TiNiCuAl (Imm2, no. 44)
functional: MACE-MPA-0 (machine-learned potential)
bulk modulus: 150 GPa

Ti4GaB6 (Cmmm, no. 65)
functional: r²SCAN
bulk modulus: 218 GPa

CaAl2Si6O16 (P1, no. 1)
functional: r²SCAN
bulk modulus: 23 GPa

Zr3CSbN (P-3m1, no. 164)
functional: r²SCAN
bulk modulus: 167 GPa

CuHg2AlS4 (I-4, no. 82)
functional: r²SCAN
bulk modulus: 71 GPa

MnTiN2 (P63mc, no. 186)
functional: r²SCAN
bulk modulus: 194 GPa

LiCd2InSe4 (I-42m, no. 121)
functional: PBEsol
bulk modulus: 41 GPa

Nb2Ru (P-3m1, no. 164)
functional: PET-OMat-S (machine-learned potential)
bulk modulus: 211 GPa

Sr3AlO4F (I4/mcm, no. 140)
functional: r2SCAN+rVV10
bulk modulus: 104 GPa

Nb6IrPt (Pm-3, no. 200)
functional: r²SCAN
bulk modulus: 225 GPa

CuAg9 (P4/mmm, no. 123)
functional: r²SCAN
bulk modulus: 107 GPa

MnRh4 (I4/m, no. 87)
functional: r²SCAN
bulk modulus: 229 GPa

Sc4Ni3Ga (R-3m, no. 166)
functional: r²SCAN
bulk modulus: 109 GPa

Rb2Cu2HfTe4 (P42/mcm, no. 132)
functional: r²SCAN
bulk modulus: 25 GPa

Co2Cu2Ni (P-1), P-1 order with 61% unlike pairs
functional: MACE-MPA-0 (machine-learned potential)
bulk modulus: 173 GPa

PbY2O2 (I4/mmm, no. 139)
functional: r²SCAN
bulk modulus: 66 GPa